According to DFT (r2SCAN), HgAs₂O₆ in P3̄1m has an energy above hull of 0.0 meV/atom, a cohesive energy of 3.72 eV/atom, a density of 7.16 g/cm³ and a formation energy with spin-orbit coupling of -1.130 eV/atom.

According to r2SCAN+U, Ni₂Ag₃LiO₆ in C2/m (temperature: 300) has a lattice thermal conductivity along c at 300 K by the Boltzmann equation in r2SCAN+U of 32.33 W/(m K).

At the optB88-vdW level, GaLaSe₂ in Cm shows a hole mass (harmonic mean over directions) of 0.295 m_e.

At the DFT (PBEsol) level, ZnMoNb₂ in P4/mmm (under uniaxial strain of -0.75% in the [110] direction) shows a calculated band gap of 0.0 eV.